Simulation summary

DFT-r2SCAN gives Gd2O2Se in P-3m1 a net moment of 0.00 μB/formula unit.